compound, space group, method, result
Hg3GeTe2F6, "C2/m, monoclinic", r2SCAN+rVV10, electron effective mass along b 0.30 m₀; electron effective mass at 6° from the c axis 0.40 m₀; CB effective mass me* at 6° from the a* direction 0.92 m₀
AgAl2OCl5, Pbca, r2SCAN meta-GGA, electron effective mass along b 0.50 m₀; electron effective mass me* along the a direction 0.51 m₀; electron effective mass along the c axis 0.52 m₀
C8H8Br2O2, "P2_1/c, monoclinic", r2SCAN+rVV10, CB effective mass me* at 12° from the a* direction 1.1 m₀; electron effective mass along b 1.9 m₀; electron effective mass at 12° from the c axis 19 m₀
Ca3SnI8, R-3m, r2SCAN+rVV10, conduction-band effective mass parallel to the ab plane 0.29 m₀
K4GeBr6, "P4/mnc, tetragonal", r2SCAN+rVV10, conduction-band effective mass parallel to the ab plane 4.4 m₀; electron effective mass along the c axis 2.2 m₀
C14H18BrNOS, "P2_1, monoclinic", r2SCAN+rVV10, electron effective mass along b 0.87 m₀
Rb2AgInAs2, "Ibam, orthorhombic", r2SCAN+rVV10, electron effective mass along the c axis 0.10 m₀; electron effective mass me* along the a direction 0.11 m₀; electron effective mass along b 0.17 m₀
BaSnTe2, "P4/mmm, tetragonal", r2SCAN+rVV10, conduction-band effective mass parallel to the ab plane 0.13 m₀; electron effective mass along the c axis 0.52 m₀